compound; symmetry; system; method; result
pyrochlore Lu2Ti2O7; -; biaxially strained by +1% in the (001) plane; PBEsol; "energy difference ΔE with respect to the unstrained lattice 2.785 meV per atom; avg. in-plane stress (+ = tension) 3.921 GPa"
GaTaO4; Cmmm, #65; uniaxial strain ε = +1% along [010]; PBEsol; "energy difference ΔE with respect to the unstrained lattice 0.653 meV per atom; longitudinal stress in uniaxial tension (+) or compression (−) 2.162 GPa"
Cd5SSeTe3; R3m, #160; uniaxial strain ε = -1.6% along [0001]; PBEsol; "energy difference ΔE with respect to the unstrained lattice 1.364 meV per atom; longitudinal stress in uniaxial tension (+) or compression (−) -0.876 GPa"
Na2FeC5N6H4O3; Pnnm; -3% biaxial strain in the (001) plane; PET-MAD-S 1.6 (machine-learned potential); "energy difference ΔE with respect to the unstrained lattice 2.761 meV per atom; avg. in-plane stress (+ = tension) -1.146 GPa"
MgZn2O3; P3m1, #156; [11-20] axis strained by +2.4%, remaining dimensions unchanged; r2SCAN+D3(BJ); "energy difference ΔE with respect to the unstrained lattice 4.393 meV per atom; longitudinal stress in uniaxial tension (+) or compression (−) 4.934 GPa"
MgTl2SiTe4; I-42m, #121; uniaxial strain ε = +1.5% along [100]; PET-OMat-S (machine-learned potential); "energy difference ΔE with respect to the unstrained lattice 0.494 meV per atom; longitudinal stress in uniaxial tension (+) or compression (−) 0.312 GPa"
Al3BP3As; Pmm2, #25; biaxially strained by +0.75% in the (001) plane; optB86b-vdW; "energy difference ΔE with respect to the unstrained lattice 0.949 meV per atom; avg. in-plane stress (+ = tension) 1.089 GPa"
BaSr2CaTe4; P2/m; -0.5% biaxial strain in the (100) plane; PBEsol; "energy difference ΔE with respect to the unstrained lattice 0.317 meV per atom; avg. in-plane stress (+ = tension) -0.281 GPa"
Ag2GeSTe2; Cmc21, #36; uniaxial strain ε = +1.6% along [100]; PET-OMAD-S+D3(BJ) (machine-learned potential); "energy difference ΔE with respect to the unstrained lattice 0.417 meV per atom; longitudinal stress in uniaxial tension (+) or compression (−) 0.222 GPa"
Mo2W2Se7S; Cm, #8; uniaxial strain ε = -1% along [001]; r2SCAN+D3(BJ); "energy difference ΔE with respect to the unstrained lattice 1.213 meV per atom; longitudinal stress in uniaxial tension (+) or compression (−) -1.939 GPa"
PtS; P42/m; +1.5% biaxial strain in the (001) plane; r2SCAN; "energy difference ΔE with respect to the unstrained lattice 6.030 meV per atom; avg. in-plane stress (+ = tension) 3.683 GPa"
gurimite (Ba3V2O8); -; [1-100] axis strained by +1.5%, remaining dimensions unchanged; r2SCAN; "energy difference ΔE with respect to the unstrained lattice 1.202 meV per atom; longitudinal stress in uniaxial tension (+) or compression (−) 1.589 GPa"